Calculated properties

Crystal, Space group, Functional, Result
MnIrSi, Pnma, r²SCAN, total DOS at the Fermi energy calculated with SOC 0.05 per eV per atom; cohesive energy E_c including the spin-orbit interaction 5.46 eV/atom
CrNb2Te6, C2/m, r²SCAN+rVV10, total DOS at the Fermi energy calculated with SOC 0.44 per eV per atom
Sb2Y, Pnma, r²SCAN+rVV10, total DOS at the Fermi energy calculated with SOC 0.53 per eV per atom
CaInSn, P63/mmc, r²SCAN, total DOS at the Fermi energy calculated with SOC 0.11 per eV per atom
AgPt4Te8, F-43m, r²SCAN+rVV10, total DOS at the Fermi energy calculated with SOC 0.35 per eV per atom
InRhIrO6, P-31c, r²SCAN, total DOS at the Fermi energy calculated with SOC 0.25 per eV per atom
Nb2V5W2, P-1, r²SCAN, total DOS at the Fermi energy calculated with SOC 1.03 per eV per atom; cohesive energy E_c including the spin-orbit interaction 5.66 eV/atom
CoIrNi2Sc4, R-3m, r²SCAN, total DOS at the Fermi energy calculated with SOC 0.47 per eV per atom; cohesive energy E_c including the spin-orbit interaction 5.12 eV/atom